DFT results

Compound, Symmetry, Case, Functional, Minimum optical phonon frequency ω_min at the Γ point (imaginary modes negative) [cm-1]
Bi2Sb4O8Se, P-1, on the lattice of Bi2Sb4O8S, DFT-r2SCAN, 49.85